First-principles data

DFT-PBEsol gives lead zirconate titanate 50/50 (Pb2ZrTiO6) (space group R3m, rhombohedral) a unit cell volume (hexagonal axes, 30 atoms) of 399.6 Å³.

DFT (LDA) predicts that L10 PtCo (remark: not the ground state) has a unit cell volume (Z = 1) of 24.90 Å³.

DFT-HSE06 predicts that In3SbSe2 (space group I4/mmm, tetragonal) has a unit cell volume of 313.3 Å³ and a number of formula units Z of 2.

DFT-r2SCAN predicts that CsCl-type ruthenium monosilicide (space group Pm-3m, cubic) has a unit cell volume of 24.77 Å³ and a number of formula units Z of 1.